Simulation summary

Q: What does r2SCAN+rVV10 give for Ag2InSiTe4 [Fmm2]?
A: The rigidity modulus is 12.2 GPa, the Young's modulus is 33.2 GPa, the Poisson's ratio σ is 0.36, the density ρ is 5.73 g/cc, the bulk modulus (K) is 37.3 GPa and the Ranganathan–Ostoja-Starzewski anisotropy index is 1.8.

Task: estimate the r²SCAN result for a (10-1) slab of monoclinic CuAs$_2$ (copper arsenide) [#14] (outermost layer Cu, subsurface As, from the bulk band edges).
Answer: valence band maximum below the vacuum level 4.9 eV

Task: estimate the r²SCAN result for Au5Ga2Sn2 [C2/m].
Answer: electron occupation of the 5s subshell per tin atom 1.7, mean energy of the filled tin 5s states measured from the Fermi level -6.93 eV, electron occupation of the 5p subshell per tin atom 2.5 and mean energy of the filled tin 5p states measured from the Fermi level -3.62 eV

Task: estimate the r2SCAN+rVV10 result for RhTeCl [C2/m].
Answer: m$_h$ at 12° to [100] 0.68 m0, effective mass of holes in the b direction 2.9 m0 and hole effective mass m$_h$* at 12° from the (001) normal 4.0 m0

Q: What does r2SCAN+rVV10 give for tetragonal MnPo [#129]?
A: The rigidity modulus is 13 GPa and the Young's modulus is 31 GPa.

Task: estimate the r²SCAN result for tetragonal Hf$_2$RuIr intermetallic [#123].
Answer: real part of the dielectric constant at a wavelength of 633 nm 1.3 and ε″(633 nm) 17

Task: estimate the r²SCAN result for orthorhombic La$_2$Ni$_4$In$_5$ intermetallic [#69].
Answer: ε″ (interband, 3 eV) 14 and ε″ (interband, 5 eV) 7.8

Task: estimate the HSE06 result for tetragonal Ti$_3$Pd$_5$ intermetallic [#123] (uniaxial [100] strain of -1.2%).
Answer: near-Fermi-level density of states (DOS, window half-width ≈ 0.2 eV) 0.468 states/eV per atom, strain energy per atom 0.347 meV/atom and tension-positive uniaxial stress -0.519 GPa

Task: estimate the r2SCAN+SOC result for Mo2CrB2 [Immm].
Answer: chromium orbital moment m$_{orb}$ for S ∥ c 0.002 Bohr magnetons

Q: What does GGA-PBEsol give for TaRuSi [P21/m]?
A: The formation enthalpy is -0.7 eV atom⁻¹.

Q: What does r2SCAN+rVV10 shifted to the HSE06 gap give for orthorhombic Sr$_2$ZnBi$_2$ intermetallic [#36]?
A: The computed offset of the absorption onset above the band gap is 0.10 eV, the direct absorption edge (α = 10 μm⁻¹) is 1.78 eV, the absorption coefficient at 589 nm from direct transitions is 16 per μm and the η$_{max}$ of an ideal 0.5 μm thick solar cell (direct transitions only) is 11.0 %.

Task: estimate the r²SCAN result for HfTa2Nb3 [P4/mmm].
Answer: width of the energy range where the principal components of Re ε differ in sign 0.00 eV and average interband contribution to Im(ε) in the 800–2500 nm range 35

Task: estimate the r2SCAN+U result for tetragonal ordered Sr$_2$CuW$_{0.8}$Mo$_{0.2}$O$_6$ [#87].
Answer: ΔE$_{hull}$ 15 meV/atom and density ρ 6.70 g/cc

Task: estimate the r2SCAN+rVV10 result for melt-quenched amorphous In$_{14.4}$Ga$_{13.3}$Sn$_{10.2}$O$_{62}$ (remark: a learned potential made the glass; this method failed its lab check; its conductivities tend to be low).
Answer: κ$_{AF}$ at 300 K 0.810 W/(m K) and heat diffusivity at 300 K 0.322 mm²/s

Q: What does HSE06 give for trigonal CaS$_5$Se$_3$Zn$_7$ [#156]?
A: The computed bandgap energy is 2.4 eV.

Task: estimate the r2SCAN+rVV10 result for an orthorhombic ordered Hg$_{0.5}$Cd$_{0.5}$S(110) slab [#33] (outermost layer CdS, subsurface CdS, from the bulk band edges).
Answer: valence band maximum below the vacuum level 5.9 eV